DFT results

## SrLaAgTe2S [Cmcm]
r²SCAN+rVV10 shifted to the HSE06 gap results
calculated optical absorption onset relative to Eg: 0.63 eV
E_onset (direct absorption, α = 10/μm): 2.87 eV
absorption coefficient at 589 nm from direct transitions: 0.45 per μm
ideal solar cell efficiency η (thickness L = 0.5 μm, direct absorption): 13.3 %

## monoclinic Tl2(OH)Br [P21/m, no. 11]
r²SCAN+rVV10 shifted to the HSE06 gap results
calculated optical absorption onset relative to Eg: 0.35 eV
E_onset (direct absorption, α = 10/μm): 3.29 eV
absorption coefficient at 589 nm from direct transitions: 0.00 per μm
ideal solar cell efficiency η (thickness L = 0.5 μm, direct absorption): 6.9 %

## AcCrO4 [I41/amd]
r²SCAN+U shifted to the HSE06 gap results
calculated optical absorption onset relative to Eg: 0.09 eV
E_onset (direct absorption, α = 10/μm): 4.35 eV
absorption coefficient at 589 nm from direct transitions: 0.00 per μm
ideal solar cell efficiency η (thickness L = 0.5 μm, direct absorption): 7.9 %

## tetragonal La2ZrN2Te2 [I4/mmm, no. 139]
r²SCAN shifted to the HSE06 gap results
calculated optical absorption onset relative to Eg: 0.41 eV
E_onset (direct absorption, α = 10/μm): 2.07 eV
absorption coefficient at 589 nm from direct transitions: 11 per μm
ideal solar cell efficiency η (thickness L = 0.5 μm, direct absorption): 24.1 %

## monoclinic Li3MnTi2S6 [C2/m, no. 12]
r²SCAN shifted to the HSE06 gap results
calculated optical absorption onset relative to Eg: 0.26 eV
E_onset (direct absorption, α = 10/μm): 1.59 eV
absorption coefficient at 589 nm from direct transitions: 14 per μm
ideal solar cell efficiency η (thickness L = 0.5 μm, direct absorption): 27.4 %

## orthorhombic Ca5Sn2P6 [Pbam, no. 55]
r²SCAN shifted to the HSE06 gap results
calculated optical absorption onset relative to Eg: 0.27 eV
E_onset (direct absorption, α = 10/μm): 2.29 eV
absorption coefficient at 589 nm from direct transitions: 5.6 per μm
ideal solar cell efficiency η (thickness L = 0.5 μm, direct absorption): 25.1 %

## orthorhombic PbS (lead monosulfide) [Cmcm, no. 63]
r²SCAN+rVV10 shifted to the HSE06 gap results
calculated optical absorption onset relative to Eg: 0.12 eV
E_onset (direct absorption, α = 10/μm): 2.27 eV
absorption coefficient at 589 nm from direct transitions: 4.0 per μm
ideal solar cell efficiency η (thickness L = 0.5 μm, direct absorption): 25.4 %

## orthorhombic MgNiMoO(PO4)2 [Pnma, no. 62]
r²SCAN+U shifted to the HSE06 gap results
calculated optical absorption onset relative to Eg: 0.12 eV
E_onset (direct absorption, α = 10/μm): 3.91 eV
absorption coefficient at 589 nm from direct transitions: 0.28 per μm
ideal solar cell efficiency η (thickness L = 0.5 μm, direct absorption): 11.0 %

## TlCm3O6 [Cmc21]
r²SCAN shifted to the HSE06 gap results
calculated optical absorption onset relative to Eg: 0.32 eV
E_onset (direct absorption, α = 10/μm): 3.43 eV
absorption coefficient at 589 nm from direct transitions: 0.49 per μm
ideal solar cell efficiency η (thickness L = 0.5 μm, direct absorption): 17.0 %

## orthorhombic W11MoO36 [Pmmm, no. 47]
r²SCAN shifted to the HSE06 gap results
calculated optical absorption onset relative to Eg: 1.09 eV
E_onset (direct absorption, α = 10/μm): 2.75 eV
absorption coefficient at 589 nm from direct transitions: 0.00 per μm
ideal solar cell efficiency η (thickness L = 0.5 μm, direct absorption): 6.0 %

## rhombohedral HgZnSeS [R3m, no. 160]
r²SCAN+rVV10 shifted to the HSE06 gap results
calculated optical absorption onset relative to Eg: 0.04 eV
E_onset (direct absorption, α = 10/μm): 2.58 eV
absorption coefficient at 589 nm from direct transitions: 7.2 per μm
ideal solar cell efficiency η (thickness L = 0.5 μm, direct absorption): 31.5 %

## tetragonal AgZn2AlSe4 [I-42m, no. 121]
r²SCAN shifted to the HSE06 gap results
calculated optical absorption onset relative to Eg: 0.11 eV
E_onset (direct absorption, α = 10/μm): 3.56 eV
absorption coefficient at 589 nm from direct transitions: 0.00 per μm
ideal solar cell efficiency η (thickness L = 0.5 μm, direct absorption): 15.7 %